Simulation summary

## MgTe2O5 (space group No. 60)
r²SCAN results
net magnetic moment: 0.00 μB per formula unit

## BaIrO3 (space group C2/c)
r²SCAN results
magnetic moment per formula unit: 0.98 μB

## WZn7 (space group No. 225)
r²SCAN results
total magnetic moment: 0.00 μB per formula unit

## L12 FePd3
GGA-PBE results
magnetic moment: 4.31 μB per formula unit

## chalcopyrite ZnGeSb2 (space group I-42d)
r²SCAN results
magnetic moment per formula unit: 0.00 μB

## Ga2SnBr6 (space group R3)
r2SCAN+rVV10 results
total spin moment: 0.00 μB/formula unit

## AlTaO4 (aluminium tantalate) (space group No. 12)
r2SCAN0 results
total spin moment per formula unit: 0.00 μB

## Sr4MnRe3Si4 (space group No. 121)
r²SCAN results
remark: not the ground state
net magnetic moment: 5.25 μB per formula unit

## Na3AlP2 (space group No. 72)
r²SCAN results
magnetic moment per formula unit: 0.00 μB

## ScAuIn (space group No. 189)
r²SCAN results
magnetic moment: 0.00 μB/formula unit

## Mn2Co2SiGe (space group No. 187)
GGA-PBEsol results
remark: another spin order may be lower
total magnetic moment: 5.21 μB per formula unit

## CaPbRu2O6 (space group I-42m)
GGA-PBE results
remark: another spin order may be lower
total spin moment: 3.35 μB per formula unit

## Zn2TiO4 (space group Imma)
GGA-PBE results
total magnetic moment: 0.00 μB/formula unit

## Zn2MnSnO6 (space group No. 163)
r2SCAN+U+rVV10 results
total spin moment: 0.00 μB per formula unit

## Cu4S3 (space group No. 166)
GGA-PBEsol results
magnetic moment: 0.00 μB/formula unit

## FeCo2 (space group Cmcm)
r²SCAN results
magnetic moment: 6.17 μB/formula unit

## NiMnS2 (space group R3m)
r²SCAN results
total magnetic moment: 3.0 μB/formula unit

## TiV3O6 (space group R3)
HISS results
remark: other calculations of this phase find no net moment
magnetic moment per formula unit: 7.0 μB

## cubic cesium sodium iron chloride
PBE0 results
remark: in its own antiferromagnetic order
magnetic moment per formula unit: 0.00 μB

## sarcopside-type Ni3P2O8
mBJ results
net moment: 6.00 μB/formula unit

## MnZn (space group No. 123)
r²SCAN results
remark: doubtful; another spin order may be lower
magnetic moment: 3.77 μB per formula unit

## LaP2 (lanthanum diphosphide) (space group No. 9)
r²SCAN results
total spin moment per formula unit: 0.00 μB

## MgCd2Mn3Te6 (space group No. 123)
LDA results
remark: another spin order may be lower
magnetic moment: 13.88 μB per formula unit

## Pd3AuNb2Te12 (space group No. 12)
r2SCAN+rVV10 results
net moment: 0.00 μB/formula unit